DFT results

Task: estimate the HSE06 hybrid DFT result for In on Ga's site in amorphous Ga2O3 (mean over sites) (remark: this method failed its lab check; a learned potential made the glass; only 3 of 6 sites gave a value).
Answer: effective correlation energy U (charge -1) -1.46 eV